{"compound": "Ba1 F4 Pr2 Te2", "space_group": "#139", "system": "wavelength: 193", "method": "HSE06 with independent particles, at long wavelengths", "long-wavelength refractive index (HSE06-IPA)": 2.41, "zero-frequency IPA birefringence from the HSE06 band structure": 0.244}